Sc$_2$Co (I4/mcm, no. 140)
functional: r²SCAN
spin moment of Co: 0.90 μB

LaCoGe$_3$ (I4mm, no. 107)
functional: revTPSS
spin moment of Co: 0.00 μB

CoP (Pnma, no. 62)
functional: PBE+U
spin moment of Co: 0.36 μB